Within r2SCAN with HSE06 band edges, a potassium dopant on a barium site (K_Ba) in Ba2Hf3O8 (space group C2/m) is found to have a number of unpaired electrons in the +1 charge state of 0.00, a number of unpaired electrons in the 0 charge state of 1 and a number of unpaired electrons in the -1 charge state of 0.00.
Interstitial titanium (Ti_i) in MgTi2O2(PO4)2 (space group P21/c) was studied in r2SCAN with HSE06 band edges (remark: further charges may be stable), where its number of unpaired electrons in the +4 charge state equals 0.00, its number of unpaired electrons in the +3 charge state equals 1 and its number of unpaired electrons in the +2 charge state equals 0.00.